Calculated properties

We ran derived from HSE06, and from the study of self-trapping (r2SCAN, with the carrier's self-interaction removed) on Na2CN2 in #12 and found that its theoretical band gap E_g less the depth of the STH state is 3.17 eV.